r²SCAN run on MnFe4Ga in P3m1 finished: largest atomic moment = 3.10 μB, magnetisation = 2.05 T, size of the spin polarisation at Fermi level = 34 %, lead of parallel spins over the best other order = 30.7 meV per magnetic atom